With PBEsol, we obtain for Au12Bi3Sb (Fmm2, no. 42) a unit cell volume of 1281 Å³ and a number of atoms in the cell of 64. With PET-MAD-S 1.6 (machine-learned potential), we obtain for PdGe3P2 (P1, no. 1) a unit cell volume of 224.9 Å³ and a number of formula units Z of 2. With PBE, we obtain for SrOs4B4 (P42/n, no. 86) a unit cell volume of 234.9 Å³, a number of formula units Z of 2 and a volume per atom of 13.05 Å³. Calculations on HfO2 (P42/nmc) with optB88-vdW yield a unit cell volume of 66.35 Å³ and a number of formula units Z of 2. With PBEsol, we obtain for Sn5C4Ge (R3m, no. 160) a unit cell volume (hexagonal axes) of 543.4 Å³ and a number of formula units Z of 3. Calculations on Mn3SnC (R-3m, no. 166) with PBE yield a unit cell volume (hexagonal axes) of 181.3 Å³ and a number of atoms in the cell of 15. Calculations on CaMgO2 (P4/nmm, no. 129) with optB88-vdW yield a unit cell volume of 102.3 Å³ and a number of atoms in the cell of 8. Calculations on SrMgZnGa2 (I-4m2) with r2SCAN+D3(BJ)-ATM yield a unit cell volume of 215.5 Å³ and a number of formula units Z of 2. With r2SCAN+rVV10, we obtain for C8H10Cl3PTi (P-1) a unit cell volume of 536.4 Å³, a number of formula units Z of 2 and a volume per atom of 11.66 Å³. With r2SCAN, we obtain for MoIr4Al5 (P4/mmm, no. 123) a unit cell volume (10 atoms) of 137.2 Å³. With r2SCAN, we obtain for Sc3ZrCo2 (Pmc21, no. 26) a unit cell volume of 219.0 Å³, a number of formula units Z of 2 and a volume per atom of 18.25 Å³. Calculations on Te (P212121) with PET-OMAD-S (machine-learned potential) yield a unit cell volume (16 atoms) of 548.4 Å³. With r2SCAN+rVV10, we obtain for AsF (P21, no. 4) a unit cell volume of 1321 Å³ and a number of atoms in the cell of 72. With r2SCAN+D3(BJ), we obtain for Pt3S2Se4 (P-3m1, no. 164) a unit cell volume of 182.2 Å³ and a number of formula units Z of 1. Calculations on Mg2Au8Al (Immm, no. 71) with r2SCAN yield a unit cell volume (22 atoms) of 386.5 Å³ and a volume per atom of 17.57 Å³. With PET-OMat-S (machine-learned potential), we obtain for Pb2Si4CGe5 (P3m1, no. 156) a unit cell volume (12 atoms) of 264.9 Å³. Calculations on MgZnHg4Se6 (Cm, no. 8) with PET-OMat-S+D3(BJ) (machine-learned potential) yield a unit cell volume of 662.4 Å³ and a number of formula units Z of 2. Calculations on SrHfN2 (I41/amd, no. 141) with HSE06 yield a unit cell volume of 230.9 Å³ and a number of atoms in the cell of 16. With optB88-vdW, we obtain for SnHfO4 (I41/a) a unit cell volume (24 atoms) of 277.8 Å³. Calculations on Li2CsCl3 (Immm) with BEEF-vdW yield a unit cell volume (Z = 2) of 306.1 Å³. With rev-vdW-DF2, we obtain for Ga2TeSe (P3m1, no. 156) a unit cell volume of 222.1 Å³ and a number of atoms in the cell of 8. Calculations on ZnAl (R-3m, no. 166) with PBEsol yield a unit cell volume (hexagonal axes, Z = 6) of 182.9 Å³. With r2SCAN, we obtain for Cu3Ni3S8 (R-3m, no. 166) a unit cell volume (hexagonal axes, 42 atoms) of 661.1 Å³ and a volume per atom of 15.74 Å³. Calculations on Rh3PtSn4 (Pm) with r2SCAN yield a unit cell volume of 152.3 Å³ and a number of formula units Z of 1. With PET-OMat-S (machine-learned potential), we obtain for Y2InN3 (Immm) a unit cell volume of 170.8 Å³ and a number of formula units Z of 2. Calculations on Co2ScO6 (P-31m) with r2SCAN yield a unit cell volume of 88.77 Å³ and a number of atoms in the cell of 9. With PBEsol, we obtain for Y2RhIr (Fm-3m, no. 225) a unit cell volume (Z = 4) of 309.8 Å³ and a volume per atom of 19.36 Å³. With r2SCAN, we obtain for NaY3SiS7 (P63, no. 173) a unit cell volume of 491.8 Å³ and a number of atoms in the cell of 24. With PBE+U, we obtain for Mg2NiRhO5 (Cc, no. 9) a unit cell volume of 398.9 Å³ and a number of atoms in the cell of 36. Calculations on Rb3Ho(PO4)2 (P-3m1, no. 164) with r2SCAN yield a unit cell volume of 226.0 Å³, a number of atoms in the cell of 14 and a volume per atom of 16.14 Å³. With LDA, we obtain for BiCdO2Cl (P21/m, no. 11) a unit cell volume of 178.4 Å³ and a number of atoms in the cell of 10. With N12, we obtain for HfAu (P4/mmm) a unit cell volume of 37.47 Å³, a number of formula units Z of 1 and a volume per atom of 18.74 Å³.